| Formula | Symmetry | Case | Method | Lowest optical phonon at the zone centre (negative if imaginary) [cm⁻¹] |
|---|---|---|---|---|
| InGaBAlP4 | Pm | -2.4% uniaxial strain along [001] | PBEsol | 58.10 |